DD-RSH-CAM run on rhombohedral SiNH₆F (space group R3m, no. 160) finished: calculated band gap Eg = 9.33 eV